Calculated properties

compound; space group; case; functional; remark; result
Ta28.57O71.43 glass; -; Co_Ta defect; HSE06; "this method failed its lab check; a learned potential made the glass; often metastable; the carrier often lies away from the defect"; SD of the (-3/-4) level above EV over sites 0.18 eV
orthorhombic Y2PaMoO8; Cmmm, no. 65; -; HSE06; -; calculated minimum vertical gap between the valence and conduction bands 2.27 eV